Formula	Symmetry	Method	Remark	Volume of the unit cell [Å³]	Number of formula units Z
ScCo2Sn	Fm-3m	HSE06	doubtful	260.1	4
V2NiP	I-4	PBE	-	393.6	8